Crystal  Symmetry  Case  Method  Remark  Result
SrBi7Ti6O24  P1  -  r2SCAN  -  opposite-spin valence band edge below the VBM 0.08 eV; energy of the other spin channel's band edge above the conduction band minimum 2.45 eV
Y3Si5 on silicon(111), with Ga segregated at the interface  -  -  r2SCAN with HSE06 band edges  this method failed its lab check  Ec − EF at the interface 0.71 eV; EF − Ev at the interface 0.41 eV
TaIr5(100) surface  Cmmm  3.9 Å film  r2SCAN+SOC  -  E_vac − EF 5.05 eV
CaYAl6  Pmm2  -  r2SCAN  -  width of the hyperbolic frequency range 0.00 eV; average interband ε₂ between 800 and 2500 nm 41
W3MoS8(0001) surface  P-6m2  S-terminated, with W, S, S and Mo beneath, from the bulk band edges  HSE06  -  surface electron affinity 4.19 eV
Sc3Ru2Fe  P4/mmm  -  r2SCAN  -  D(E) averaged from about 0.4 eV below to about 0.4 eV above EF 0.755 states/eV per atom; spin polarisation of the electronic states near the Fermi level -43.65 %; largest atomic spin magnetic moment 2.466 μB
InBi  P4/nmm  +4.5% biaxial strain in the (100) plane, other dimensions held  PBEsol  without LO-TO splitting  maximum zone-center phonon frequency (no LO-TO splitting) 112 cm⁻¹
6H-perovskite Ba3TiIr2O9  -  -  r2SCAN  -  electron occupation of the 2p subshell per oxygen atom 5.0; occupied O 2p band center relative to the Fermi level -3.99 eV
orthorhombic Mo5TeO16  -  -  HSE06  -  calculated minimum direct band gap 0.63 eV; calculated band-gap energy (incl. SOC) 0.60 eV
MgCo6As3P  P-6m2  -  r2SCAN  -  elastic shear modulus 85.3 GPa; tensile modulus 219 GPa; ν 0.28; density ρ 7.76 g/cm³; bulk modulus B 169 GPa; universal elastic anisotropy (AU) 0.04
ScMn2Ge2  I4/mmm  -  r2SCAN  -  volume 16.6 Å³/atom
InSI  Pmmn  -  HSE06  -  calculated minimum direct band gap 2.30 eV; calculated band-gap energy (incl. SOC) 2.08 eV; calculated smallest same-k valence-to-conduction gap with SOC 2.16 eV
CuFeO(PO4)  Pnma  neutral V_O defect, site 4c at 0.42 0.25 0.37, O-rich  r2SCAN+U  -  total magnetic moment change ΔM 0.0 μB
Co7AgNi2  P3m1  -  MACE-MPA-0 (machine-learned potential)  -  B0 173 GPa
infinite-layer NdNiO2  -  -  r2SCAN+U  metallic, and in good metals electrons carry most of the heat  Pugh ratio (K/G) 1.99; compressional wave velocity 5.98 km s⁻¹; vt 3.28 km s⁻¹; average elastic wave velocity vm 3.66 km s⁻¹; T_Debye 468 K; minimum lattice thermal conductivity 1.3 W/mK
I4/mcm AgAuF4(112) on I41/amd BaCu2O2(112)  -  -  r2SCAN+rVV10  -  work of separation (WoS) 2.32 J/m^2; shortest interfacial contact distance 1.81 angstrom; interface dipole potential step ΔV 1.54 eV
cubic Sc2O3  Ia-3  interstitial Na  DD-RSH-CAM  further charges may be stable  photoluminescence linewidth at room temperature for recombination of a valence-band hole with the defect in charge state 0 0.71 eV
Hf2WFe5B2  P4/mbm  -  r2SCAN  -  electron occupation of the 5d subshell per hafnium atom 3.1; occupied Hf 5d band center relative to the Fermi level -3.04 eV; electron occupation of the 5d subshell per tungsten atom 4.9; occupied W 5d band center relative to the Fermi level -3.53 eV; electron occupation of the 3d subshell per iron atom 6.9; occupied Fe 3d band center relative to the Fermi level -2.16 eV
H8CdCuO4Cl4  P-1  neutral H vacancy (site 3 of 4), 36-atom cell  PBEsol  -  average outward displacement of the defect's nearest neighbors 0.054 angstrom; largest displacement magnitude among host-lattice atoms 0.339 angstrom
NiS2  R-3m  -  r2SCAN+rVV10  -  intraband plasma frequency 1.99 eV; RMS Fermi velocity 3.30 ×10⁵ m/s; ρ0λ product 41.8 ×10⁻¹⁶ Ω m²; minimum plasma frequency 1.98 eV; maximum plasma frequency 2.02 eV; best-axis ρλ 39.1 ×10⁻¹⁶ Ω m²
MnPtCl6  R-3  -  LDA  -  net spin moment 0.00 Bohr magnetons per atom
film of aluminum arsenide (110) (F-43m) on yttrium scandate (100) (Pnma), fit 2  -  -  r2SCAN+rVV10 with HSE06 band edges  -  valence band offset Ev(film) − Ev(substrate) 2.78 eV; conduction band offset Ec(film) − Ec(substrate) -1.54 eV
CsBe2VCl8  R-3  -  HSE06  -  calculated energy band gap 2.74 eV
Y6Rh2AsTe3  C2/m  -  r2SCAN+rVV10  -  interband imaginary permittivity ε″ at 3 eV 11; interband imaginary permittivity ε″ at 5 eV 11
K3MnCl5  I4/mcm  -  r2SCAN+U+rVV10  -  net spin moment 0.00 Bohr magnetons per atom
RbPbCuF6  Imma  -  r2SCAN+U  -  electron occupation of the 3d subshell per copper atom 8.7; occupied Cu 3d band center relative to the valence band maximum -6.19 eV; electron occupation of the 2p subshell per fluorine atom 5.6; occupied F 2p band center relative to the valence band maximum -3.09 eV
K2Pd3PaS6  Fmmm  -  r2SCAN  -  volume 24.2 Å³/atom
TiP2S8  P-4n2  at 600 K  r2SCAN+rVV10  -  median heat-carrier MFP 13 nm; median group velocity vg of the heat carriers 1.8 km s⁻¹; median phonon scattering time for heat-carrying modes 5.3 ps
KH2SeI  Pmma  -  r2SCAN+rVV10  -  average partial charge on potassium by Bader partitioning 0.84 e; average partial charge on hydrogen by Bader partitioning -0.04 e; average partial charge on selenium by Bader partitioning 0.00 e; average partial charge on iodine by Bader partitioning -0.76 e
SrMg2CrN4  Pmn21  holes in the valence band  HSE06 + spin-orbit coupling  -  Seebeck coefficient S at room temperature and doping concentration 1e+18 cm⁻³ 595 uV/K; Seebeck coefficient S at room temperature and doping concentration 1e+19 cm⁻³ 398 uV/K; Seebeck coefficient S at room temperature and doping concentration 1e+20 cm⁻³ 212 uV/K; Seebeck coefficient S at room temperature and doping concentration 1e+21 cm⁻³ 101 uV/K
NiIn2  P4/mmm  -  HSE06  -  lowest ω_opt(Γ) (< 0 if imaginary) 76.42 cm⁻¹
Y3ScO6  Cmc21  Mg_Y defect, site 8b at 0.2 0.39 0.05  r2SCAN with HSE06 band edges  -  zero-phonon line for electron capture in charge state 0 4.17 eV; lattice relaxation energy for electron capture by the 0 charge state 1.39 eV; ⟨ħω⟩ (e⁻ capture, initial q = 0) 54 meV; lower-bound Huang-Rhys factor for capture of an electron by the defect with charge 0 25.7; classical NMP barrier (e⁻ capture, initial charge state 0) 1.39 eV; PL band maximum ħω_max for radiative capture of a CBM electron in charge state 0 2.78 eV